Computed values

Formula & Symmetry & Theory & Permittivity at 633 nm (ε1) & Permittivity at 633 nm (ε2) \\
\hline
Zr5CAs3 & P63/mcm & DFT (r2SCAN) & 0.16 & 22 \\
SrPdGa₂Si & No. 44 & DFT (r2SCAN) & 4.6 & 19 \\
Ti₁₀ZnSb₅ & No. 97 & DFT (r2SCAN) & 0.03 & 15 \\
Ti₃Co₂Au & No. 123 & DFT (r2SCAN) & 2.6 & 15 \\